Calculated properties

According to r²SCAN+rVV10, FeK₂Se₂ (Ibam) has an average Bader charge of K of 0.79 e, an average Bader charge of Fe of 0.85 e and an average Bader charge of Se of -1.22 e.
According to r2SCAN, Au5Zn2Al (Pbam) has an average Bader charge of Au of -0.67 e, an average Bader charge of Zn of 0.66 e and an average Bader charge of Al of 2.02 e.
At the r2SCAN level, Au4Zn4Sn (I4/m) shows an average Bader charge of Au of -0.59 e, an average Bader charge of Zn of 0.47 e and an average Bader charge of Sn of 0.51 e.
According to r2SCAN, GePtTe (Pca2₁) has an average Bader charge of Pt of -0.66 e, an average Bader charge of Ge of 0.62 e and an average Bader charge of Te of 0.05 e.